| compound | symmetry | functional | energy above hull (E_hull) [meV/atom] | atomisation energy per atom [eV/atom] | DOS(EF) [per eV per atom] | unrenormalized Sommerfeld coefficient γ0 [mJ/(mol K²)] | mass per unit volume [g/cm3] | heat of formation with spin-orbit effects included [eV/atom] |
|---|---|---|---|---|---|---|---|---|
| Na2ScOsO6 | C2/m | r2SCAN | 1 | 5.20 | 0.27 | 6.3 | 5.38 | -2.072 |
| Ni6PtB3 | P21/m | r2SCAN | 77 | 5.41 | 0.49 | 11.6 | 9.80 | -0.193 |